According to DFT-r2SCAN, orthorhombic Y-Cu compound Y6Cu5 [Immm] has a shortest Y–Cu distance of 2.93 Å.

At the DFT (LDA) level, tetragonal Ag2GaBO4 [I-4] shows a V/N of 11 Å^3/atom.

At the DFT-r2SCAN level, orthorhombic Ag-Au compound Ag5Au [Amm2] shows an optical dielectric constant (real part, 633 nm) of -17 and an imaginary part of the dielectric constant at a wavelength of 633 nm of 3.3.

At the DFT-PBEsol level, monoclinic NbCo2B (niobium cobalt boride) [P21/c] shows a bulk modulus B of 284 GPa.